First-principles data

* monoclinic MgNiO6Te2 (space group C2/c, No. 15): r2SCAN+U (remark: has imaginary modes) most imaginary phonon frequency -26 cm⁻¹, max. phonon frequency 809 cm⁻¹, frequency of the highest longitudinal optical (LO) mode at the Γ point 809 cm⁻¹
* tetragonal Ge3La2MgNi4 (space group P-4m2, No. 115): r2SCAN meta-GGA real dielectric function ε_1(633 nm) -1.0, imaginary permittivity ε″ at 633 nm 16
* Ba3Al2P4 (space group Pnma): HSE06 hybrid DFT computed E_gap 2.0 eV
* Heusler Co2GaMn, substitutional Al impurity at the Co site (Al_Co), 1 in every 16 substituted: r2SCAN meta-GGA average DOS within approximately ±0.4 eV of the Fermi level 0.608 states/eV per atom, degree of spin polarisation around E_F 10.84 %, total spin moment per cell 37.07 μB, maximum atom-resolved spin moment 3.085 μB